Calculations on conduction electrons in hexagonal barium zirconium selenide with r2SCAN+SOC (remark: The undoped crystal's own electrons and holes change the coefficient by 10 μV/K or more up to 10¹⁹ per cm³ at 300 K, up to 10²⁰ at 600 K and up to 10²⁰ at 900 K, and the second set's often at heavier doping and lower temperature too. Those values, of which some even have their sign reversed, hang on the gap, and on giving electrons and holes the same relaxation time. r2SCAN can close a real gap. HSE06 gives these bands a gap of 0.02 eV) yield a Seebeck coefficient at 600 K (doping 1e+18 per cm³) of 2 μV/K, a Seebeck coefficient at 600 K (doping 1e+19 per cm³) of -15 μV/K, a Seebeck coefficient at 600 K (doping 1e+20 per cm³) of -122 μV/K and a Seebeck coefficient at 600 K (doping 1e+21 per cm³) of -55 μV/K.

With r2SCAN, we obtain for Nb4Cr2Si5 (Ibam) an elastic constant (C11) of 322 GPa, an elastic constant (C12) of 125 GPa, an elastic constant (C13) of 76.3 GPa, an elastic constant (C22) of 366 GPa, an elastic constant (C23) of 64.3 GPa and an elastic constant (C33) of 342 GPa.

Calculations on YTiO3 (P-1) with HSE06, on the structure from r2SCAN+U, of the electrons alone, at long wavelengths yield a refractive index in HSE06 of 2.051 and a birefringence in HSE06 of 0.080.

With r2SCAN, we obtain for AgSb(PO4)2 (P-3) an electrons per atom (filled shells, Ag 4d) of 10, a band centre from the valence band top (filled shells, Ag 4d) of -0.85 eV, an electrons per atom (filled shells, Sb 5s) of 0.7, a band centre from the valence band top (filled shells, Sb 5s) of -11.00 eV, an electrons per atom (filled shells, Sb 5p) of 1.1 and a band centre from the valence band top (filled shells, Sb 5p) of -7.78 eV.